First-principles data

BeInAlTeSe₃ (No. 1), at a pressure of 6 GPa | r²SCAN | lowest ω_opt(Γ) (< 0 if imaginary): 69.36 cm⁻¹ | average electronic part of the relative permittivity: 6.907 | n_avg (long-wavelength limit, mean over directions): 2.628
InAl5As4Sb2 (P3m1) | PBEsol | lowest ω_opt(Γ) (< 0 if imaginary): 26.45 cm⁻¹
Sn3Si4C3 (R3m) | PBEsol | lowest ω_opt(Γ) (< 0 if imaginary): 30.81 cm⁻¹
Cu₃BiS₂Te₂ (No. 35) | PET-OMat-S (machine-learned potential) | lowest ω_opt(Γ) (< 0 if imaginary): -46.93 cm⁻¹
HfTa₂N (No. 129) | MACE-MPA-0 (machine-learned potential) | lowest ω_opt(Γ) (< 0 if imaginary): 59.10 cm⁻¹
BaSr₃Sn₄O₁₂ (No. 123) | rigid-ion Morse (force field) | lowest ω_opt(Γ) (< 0 if imaginary): 65.29 cm⁻¹
Al₄AsS₃ (No. 139), +3.6% strain applied along the [001] axis | CHGNet 0.3.0 (machine-learned potential) | lowest ω_opt(Γ) (< 0 if imaginary): -360.2 cm⁻¹
NbPtIn (F-43m) | PBEsol | lowest ω_opt(Γ) (< 0 if imaginary): 180.4 cm⁻¹